Calculated properties

VOF3 homobilayer / r2SCAN+rVV10 / work of separation: 0.231 J/m2 / interlayer shear stiffness: 37.6 GPa/nm / interlayer gap between outermost atomic planes: 1.016 angstrom
SrCuP in P63/mmc / r2SCAN (remark: may be too low, without LO-TO splitting) / largest phonon frequency in the Brillouin zone: 321 cm⁻¹
Mg2ZrTiN4 in P2/m / r2SCAN / shortest Ti–N bond length: 2.11 angstrom / shortest Zr–N bond length: 2.19 angstrom / shortest Mg–N bond length: 2.21 angstrom
NiPtAl2 in P4/mmm / AM05 / average volume per atom: 13 Å³/atom
Ag2Au9Zn in P4/mmm / r2SCAN / ε″ (interband, 0.5 eV): 93 / ε″ (interband, 0.75 eV): 26 / ε″ (interband, 1 eV): 11 / ε″ (interband, 1.25 eV): 6.4 / ε″ (interband, 1.5 eV): 4.4 / ε″ (interband, 2 eV): 2.4
Cs2MgHg2Te4 in C2/m / r2SCAN+rVV10 / average volume per atom: 36 Å³/atom
V5Mo4Rh in P4/mmm / r2SCAN / calculated band gap: 0.0 eV
ScSb3Te6 in R-3m, H_i center, growth conditions giving the lowest defect formation energy / r2SCAN+rVV10 with HSE06 band edges / E_f(q = +1, EF = E_VBM): 1.05 eV / E_f(q = -1, EF = E_VBM): 2.36 eV
FeTe3O7Cl in P21/c / r2SCAN+U+rVV10 / formation energy relative to the convex hull: 10 meV atom⁻¹ / D_calc: 4.87 g/cm3 / E_form (SOC): -1.223 eV/atom
Hg3HfSe2Br6 in P21/c / LDA / calculated band gap: 1.9 eV
Ag2ZnSiS4 in Pmn21, +2% biaxial strain in (001), no Poisson relaxation / PBEsol (remark: doubtful) / total (electronic + ionic) dielectric constant: 10
magnesium oxide in Fm-3m, +1.5% shear, axes [001] and [110] / PBEsol / lowest ω_opt(Γ) (< 0 if imaginary): 387.0 cm⁻¹
Ca2NiPtSn4 in Amm2 / r2SCAN / average volume per atom: 22 Å³/atom
orthorhombic inverse perovskite Ca3SiO in Pnma, H_i center / r2SCAN with HSE06 band edges (remark: further charges may be stable) / E(−/+) - E_VBM: 0.58 eV / E_CBM - E(−/+): 0.04 eV
Nb2Mn3Ni in R-3m / r2SCAN with spin–orbit coupling / orbital moment per Nb atom for M ∥ [0.50 1 0.10]: -0.007 μ_B / orbital moment per Ni atom for M ∥ [0.50 1 0.10]: 0.009 μ_B
La4MgNi2 in Cc / r2SCAN / shortest La–Ni bond length: 2.64 angstrom / shortest Mg–Ni bond length: 2.66 angstrom